First-principles data

Calculations on TaSnSSe3 (P3m1) (+1.5% shear strain between [11-20] and [1-100]) with r2SCAN+D3(BJ)-ATM yield a near-Fermi-level density of states (DOS, window half-width ≈ 0.2 eV) of 0.365 states/eV per atom, a total energy per atom referenced to zero strain of 0.824 meV per atom and a shear stress of 0.739 GPa.
With r2SCAN, we obtain for Pt4FeY2Si3 (No. 115) a Si 3p electron count per atom (filled states) of 3.0 and an occupied Si 3p band centre relative to EF of -4.17 eV.
Calculations on alumina with a crystalline OsW overlayer, interfacial oxygen 4.5 nm⁻² with r2SCAN with HSE06 band edges (remark: a learned potential made the glass; doubtful) yield a p-type barrier height of 3.684 eV.
Calculations on SnCd4SiO8 (No. 10) with PBEsol yield an effective mass of electrons of 0.16 m_e.
Calculations on K2ZnSb(SH)S3 (P-1) with r2SCAN with spin–orbit coupling yield a valence-band spin splitting of 0.00 meV, a valence-band spin-splitting coefficient α of 0.00 eV Å, a spin-orbit-induced spin splitting in the conduction band of 0.00 meV and a spin-splitting parameter α of the conduction band of 0.00 eV Å.
With r2SCAN, we obtain for Sc8Ge3AsTe4 (No. 166) a spectral width of the hyperbolic regime of 0.00 eV and an interband ε2 averaged over 800–2500 nm of 8.3.
Calculations on Pb4OSe3 (No. 221) with r2SCAN+rVV10 yield an incompressibility of 58 GPa.
With r2SCAN+U, we obtain for TiCeSbO6 (No. 149) a hull distance of 0.0 meV per atom and a mass density of 5.56 g/cc.
With r2SCAN, we obtain for SnPtMg4 (No. 15) an optical dielectric constant (real part, 633 nm) of -9.4 and an ε2 at 633 nm of 25.
Calculations on CdMgTe2 (No. 38) with r2SCAN and r2SCAN+rVV10 (remark: signs depend on the cell's orientation) yield a lattice-mediated part of the Pockels coefficient r42 of 1.20 pm/V, a lattice-mediated part of the Pockels coefficient r51 of -0.79 pm/V, a lattice-mediated part of the Pockels coefficient r23 of 0.49 pm/V, a lattice-mediated part of the Pockels coefficient r13 of -0.21 pm/V and a lattice-mediated part of the Pockels coefficient r33 of 0.24 pm/V.
Calculations on VMoN (P4/nmm) with optB88-vdW yield a formation energy per atom of -0.78 eV/atom.
Calculations on magnesium at the indium position (Mg_In) in luzonite-type Ga3InAs4 with DD-RSH-CAM yield a (0/-) defect level above the top of the valence band of 0.03 eV and a (0/-) defect level below the bottom of the conduction band of 1.11 eV.